Calculated properties

Mg2Zn3S3O2 [P1] by PBEsol => mean clamped-ion dielectric constant 5.135, zero-frequency electronic refractive index (directional average) 2.266
orthorhombic In4RuCa [Pmma] by r²SCAN (remark: metallic, and in good metals electrons carry most of the heat) => bulk-to-shear modulus ratio 3.13, P-wave velocity VP 3.63 km/s, shear wave velocity 1.72 km/s, average speed of sound 1.93 km/s, Debye temperature (ΘD) 202 K, lower limit of lattice thermal conductivity 0.48 W/m-K
monoclinic Be2Ge2As3P [C2], beryllium-on-germanium antisite, in the growth that favours it most by r2SCAN with HSE06 band edges (remark: further charges may be stable) => formation energy with the Fermi level at midgap 0.44 eV
sanbornite (barium disilicate), nitrogen substitutional on oxygen, site 4c at 0.34 0.25 0.04, in the growth that favours it most by r2SCAN with HSE06 band edges (remark: further charges may be stable) => formation energy with the Fermi level at midgap 1.81 eV
tetragonal InPt2Sc2 [P4/mbm] by r²SCAN => volume-specific absorption cross-section σ_abs/V of a small sphere in H₂O (400–700 nm) 19 μm²/μm³, volume-specific absorption cross-section σ_abs/V of a small sphere in H₂O (700–1350 nm) 4.6 μm²/μm³
trigonal Na2K3CsAs2 [P3m1] by r2SCAN+rVV10 => conduction-band effective mass parallel to the ab plane 0.16 mₑ, electron mass parallel to the c-axis 0.20 mₑ
MgTi4SnC2 [P-6m2] by r²SCAN => single-crystal elastic constant C11 268 GPa, single-crystal elastic constant C12 77.9 GPa, single-crystal elastic constant C13 44.4 GPa, single-crystal elastic constant C33 227 GPa
trigonal Hf8Ga4Zn3N8S2Cl4 [P-3] by r2SCAN+rVV10 => calculated density 7.59 g/cc, E_coh per atom 5.70 eV/atom, DOS at the Fermi level 0.112 per eV per atom
cubic BiNaRb2F6 [Fm-3m], electrons in the conduction band by HSE06 + SOC => peak relaxation-time-normalized power factor at 300 K 8.3 ×10¹⁰ W/(m K² s), peak relaxation-time-normalized power factor at 600 K 13 ×10¹⁰ W/(m K² s), peak relaxation-time-normalized power factor at 900 K 12 ×10¹⁰ W/(m K² s)
tetragonal Pd3MgCa2Sb4 [P-4m2] by r²SCAN => computed energy gap including spin-orbit interaction 0.00 eV
WTcO4 [I41md] by r²SCAN => energy of the lowest non-altermagnetic order relative to the lowest altermagnetic order -78.3 meV per magnetic atom
monoclinic TaZrTe4 [C2/m] by r2SCAN+rVV10 => Fermi-level DOS projected onto Zr 4d orbitals (per eV per Zr atom) 0.69, Fermi-level DOS projected onto Ta 5d orbitals (per eV per Ta atom) 1.13, Fermi-level DOS projected onto Te 5s orbitals (per eV per Te atom) 0.009, Fermi-level DOS projected onto Te 5p orbitals (per eV per Te atom) 0.20
monoclinic Bi2Ge2S5 [Pm] by r2SCAN+rVV10 => volume 23 Å³ per atom
monoclinic WZnO3 [C2/c] by r2SCAN+U => magnetic moment per atom 0.0 μB per atom
ZnAlBO4 [I-4], +0.8% biaxial strain in the (001) plane by r²SCAN => volume 10 Å³ per atom
orthorhombic Cu3Ca2O5 [Cmmm] by HSE06 => highest Cu on-site moment magnitude within atom-centered spheres 0.67 μ_B